Simulation summary

With r²SCAN, we obtain for Ba2MgAl7 in P-4m2 a n(Ba 5p) per atom summed over filled states of 5.9, a band center ε_5p − EF of occupied Ba states of -13.53 eV, a n(Al 3p) per atom summed over filled states of 2.5 and a band center ε_3p − EF of occupied Al states of -2.58 eV.

Calculations on Gd2MgTl in Fm-3m with r²SCAN yield a n(Gd 5d) per atom summed over filled states of 2.3, a band center ε_5d − EF of occupied Gd states of -1.46 eV, a n(Gd 4f) per atom summed over filled states of 7.0, a band center ε_4f − EF of occupied Gd states of -5.71 eV, a n(Tl 6s) per atom summed over filled states of 1.4 and a band center ε_6s − EF of occupied Tl states of -6.91 eV.

Calculations on C6H4N2S2 in P21/c with r2SCAN+rVV10 yield a n(S 3p) per atom summed over filled states of 3.8 and an occupied S 3p band center relative to the valence band maximum of -3.62 eV.

With r²SCAN, we obtain for Sc3GaCN in P-3m1 a n(C 2p) per atom summed over filled states of 3.4, a band center ε_2p − EF of occupied C states of -1.36 eV, a n(N 2p) per atom summed over filled states of 4.2 and a band center ε_2p − EF of occupied N states of -3.82 eV.

Calculations on AgC4N3 in Ima2 with r2SCAN+rVV10 yield a n(Ag 4d) per atom summed over filled states of 9.8, an occupied Ag 4d band center relative to the valence band maximum of -1.81 eV, a n(C 2p) per atom summed over filled states of 2.5, an occupied C 2p band center relative to the valence band maximum of -5.85 eV, a n(N 2p) per atom summed over filled states of 3.6 and an occupied N 2p band center relative to the valence band maximum of -4.41 eV.

Calculations on Bi7Fe3Ti3O21 in Cm with r2SCAN+U yield a n(Ti 3d) per atom summed over filled states of 1.9, an occupied Ti 3d band center relative to the valence band maximum of -3.55 eV, a n(O 2p) per atom summed over filled states of 5.0 and an occupied O 2p band center relative to the valence band maximum of -2.87 eV.

With r²SCAN, we obtain for Sc8Al2Sn in C2/m a n(Sc 3d) per atom summed over filled states of 1.9, a band center ε_3d − EF of occupied Sc states of -1.21 eV, a n(Al 3p) per atom summed over filled states of 2.7, a band center ε_3p − EF of occupied Al states of -2.18 eV, a n(Sn 5s) per atom summed over filled states of 1.4 and a band center ε_5s − EF of occupied Sn states of -7.89 eV.

Calculations on LiPt2CdH in P4/mmm with r²SCAN yield a n(Pt 5d) per atom summed over filled states of 9.2, a band center ε_5d − EF of occupied Pt states of -3.15 eV, a n(Cd 4d) per atom summed over filled states of 10, a band center ε_4d − EF of occupied Cd states of -8.97 eV, a n(H 1s) per atom summed over filled states of 1.1 and a band center ε_1s − EF of occupied H states of -7.73 eV.